First-principles data

With r2SCAN+rVV10 with HSE06 band edges, we obtain for a vacant chlorine site in C8H6Cl2O4 (Pnma) (in equilibrium with the host's decomposition products) a ΔEf(q = 0) with the Fermi energy at the VBM of 2.13 eV.

Calculations on Pd6 Pt1 Zr1 (P4/mmm) with DFT-r2SCAN yield a λ_dip (reflectance) of 740 nm and a reflectance at the local minimum of the reflection spectrum of 55 %.

With r2SCAN+U, we obtain for Cs2 Li1 Mn1 O4 (Cmc2_1) a specific isochoric heat capacity cv at T = 298 K of 0.408 J g⁻¹ K⁻¹.

With DFT-r2SCAN, we obtain for Al2 Ba1 Pd3 (P6/mmm) a hyperbolic window width of 0.00 eV and an interband ε2 averaged over 800–2500 nm of 31.

Calculations on Ag2 Bi1 Ge1 Se4 (Pmn2_1) with r2SCAN+rVV10 yield an avg. Bader vol. (Ag) of 22.1 Å3, an avg. Bader vol. (Bi) of 29.2 Å3, an avg. Bader vol. (Ge) of 16.1 Å3 and an avg. Bader vol. (Se) of 28.5 Å3.

Calculations on Br2 Ti1 (P-3m1) with r2SCAN+U+rVV10 yield a specific isochoric heat capacity cv at T = 298 K of 0.345 J g⁻¹ K⁻¹.

With DFT-r2SCAN, we obtain for Ta5S8 (P63/mmc) a DOS at EF with SOC of 0.32 per eV per atom and an E_coh with spin-orbit coupling of 5.93 eV/atom.

Calculations on antisite oxygen on the germanium sublattice in Ge1 O1 Sr3 (Pnma) with r2SCAN+rVV10 with HSE06 band edges (remark: further charges may be stable) yield a no-phonon line energy for electron trapping by the defect in charge state +1 of 0.41 eV, a structural relaxation energy after a defect of charge +1 captures an electron of 0.25 eV, a mean energy of the phonons coupled to electron capture by a center of charge +1 of 28 meV, a Huang–Rhys factor S (lower bound, electron capture, q = +1) of 8.8 and a classical barrier for nonradiative electron capture in the +1 charge state of 0.03 eV.

Calculations on Ge3 Si2 (I4_1/amd) with DFT-PBEsol yield a volume of 21.6 A^3/atom.

With r2SCAN+D3(BJ)-ATM, we obtain for MoSi2-type Au2Al (uniaxially strained by +1.6% along [110]) a DOS near EF (about ±0.2 eV) of 0.230 states/eV per atom, a Fermi-surface average of vF of 12.17 10⁵ m/s, an E_strain of 1.452 meV per atom and an axial stress under uniaxial loading (tensile positive) of 1.769 GPa.

With r2SCAN+rVV10, we obtain for cubic SrO(100)/tetragonal Sr4P2O(001) a separation work of 0.587 J/m², a closest atomic contact across the interface of 2.51 Å and an interface dipole (ID) of -1.15 eV.

Calculations on Ba6 S8 Zr1 (Fm-3m) (T = 600 K) with r2SCAN+rVV10 yield a median heat-carrier MFP of 39 nm, a median phonon group velocity (heat-carrying modes) of 2.1 km s⁻¹ and a thermal-conductivity-weighted median phonon lifetime of 12 ps.